DFT results

crystal & space group & system & theory & remark & result \\
\hline
alpha-tantalum hemicarbide & P3̄m1, #164 & -3% biaxial strain parallel to (101̄0) & HSE06 & doubtful & average Fermi velocity 5.363 10⁵ m/s \\
ZrVGa & P4/nmm & - & PBEsol & - & min. optical phonon freq. at Γ (imag. as negative) 112.5 cm⁻¹ \\
cubic Laves phase HfFe₂ & - & - & PBEsol & - & room-temperature resistivity 20.0 uOhm cm \\
CaAuZn₂Al & Imm2, #44 & - & r2SCAN & - & average net Bader charge per Ca atom 1.43 e; average net Bader charge per Au atom -1.81 e; average net Bader charge per Zn atom -0.39 e; average net Bader charge per Al atom 1.17 e \\
P-6m2 WC(10-10) on I-42d AgGaS2(101) & - & - & r2SCAN+rVV10 & this method failed a lab check: work of separation & work of separation 1.53 J/m² \\
NaSiN(101̄1) slab & R3m, #160 & - & r2SCAN+rVV10 & may be polar & surface energy σ 1.13 J/m² \\
Sc₄CoRh₂In & R3̄m, #166 & - & r2SCAN & - & cell volume per atom 17.8 Å3/atom \\
V₂RhIr₅ & Amm2, #38 & - & r2SCAN & - & imaginary part of the interband dielectric function at 0.5 eV 42; imaginary part of the interband dielectric function at 0.75 eV 40; imaginary part of the interband dielectric function at 1 eV 37; imaginary part of the interband dielectric function at 1.25 eV 45; imaginary part of the interband dielectric function at 1.5 eV 51; imaginary part of the interband dielectric function at 2 eV 54 \\